When the lead aluminum telluride PbAl3Te4 in R-3m is calculated with r²SCAN+rVV10, the formation enthalpy is -0.39 eV per atom. When the La-Rh-Au compound La2Rh2Au in Cmmm is calculated with DFT (r2SCAN), the formation enthalpy is -0.80 eV per atom. We ran DFT-PBE on the tantalum vanadium oxide TaVO5 in I4mm (remark: doubtful: it includes the strain energy of another functional's geometry) and found that its formation enthalpy is -2.46 eV per atom. When KHClF in Ima2 is calculated with DFT (r2SCAN), the formation enthalpy is -1.94 eV per atom. We ran DFT (r2SCAN) on the lithium titanium sulfide Li2TiS2 in P-3m1 and found that its formation enthalpy is -1.42 eV per atom. When the sodium silver telluride NaAgTe in Pnma is calculated with HSEsol, the formation enthalpy is -0.66 eV per atom. We ran r²SCAN+U+rVV10 on Sr2FeO4 in I4/mmm and found that its formation enthalpy is -2.54 eV per atom. We ran hybrid DFT (HSE06) on the sodium titanium oxide Na2TiO3 in Cmc21 and found that its formation enthalpy is -2.51 eV per atom. In experiments on Na2TiO3 (phase not stated), the formation enthalpy is -1551.6 kJ/mol (298.15 K). When the neodymium iron osmium boride Nd2FeOs3B4 in C2 is calculated with DFT-PBE, the formation enthalpy is -0.39 eV per atom. When the calcium chromium sulfide CaCrS4 in I41/amd is calculated with DFT-PBEsol, the formation enthalpy is -0.83 eV per atom. We ran DFT (r2SCAN) on LiMg2 in I4/mmm and found that its formation enthalpy is -0.06 eV per atom. When MnFeCu2P2 in P4222 is calculated with DFT (r2SCAN), the formation enthalpy is -0.24 eV per atom.